{"compound": "Ce2GaB9", "space_group": "Cmmm", "method": "DFT-PBEsol", "mean strength of the 4f shell's mixing over the 3 eV below the Fermi level [meV]": 90}